DFT results

We ran r2SCAN+U+rVV10 on CsCaMn2Br8 (space group P-3) and found that its formation energy from the elements is -1.47 eV per atom.